Calculated properties

compound & space group & system & method & remark & result \\
\hline
CuIn3La & I4mm & - & DFT-PBEsol & - & bulk modulus 72 GPa \\
ordered GaP0.75As0.25 & P3m1 & (11-20) in-plane biaxial strain of -1% & DFT-HSE06 & - & calculated smallest direct gap 1.735 eV \\
B2Na2O7Y2 & P21/c & temp. 300 K & DFT-r2SCAN & - & lattice thermal conductivity 1.4 W/(m K); isotopically pure lattice thermal conductivity 1.5 W/(m K); lattice thermal conductivity in 100 nm grains 1.3 W/(m K); lattice thermal diffusivity 0.57 mm²/s; isochoric heat capacity 2.55 MJ/(m³ K) \\
half-Heusler RhSbTi & - & (100) surface, top layer TiSb, then Rh, from the bulk band edges & DFT-r2SCAN & - & surface ionization energy 4.3 eV \\
Br3MnNa & Ama2 & - & r2SCAN+U+rVV10 & - & energy above hull 75 meV/atom; density 3.33 g/cm³ \\
CrO8RuSr4 & Cmmm & - & r2SCAN+U & - & net magnetic moment 0.0 μB/atom \\
film of Fm-3m TiN(100) on P4/nmm BiOCl(001) & - & - & r2SCAN+rVV10 & this method failed a lab check: work of separation & work of separation 0.540 J/m² \\
Br3K2Tl & Immm & - & DFT-PBEsol & without LO-TO splitting & highest zone-center phonon frequency 121 cm-1 \\